DFT results

An atomically thin sheet of BiSb3Te6 in Pm (1 ML) was studied in PET-OMat-S+D3(BJ) (machine-learned potential), where its cleavage energy Ecl equals 0.38 J/m2.
A sheet of In2SeS in P3m1 (2 layers) was studied in PET-OMat-S+D3(BJ) (machine-learned potential), where its cleavage energy Ecl equals 0.34 J/m2.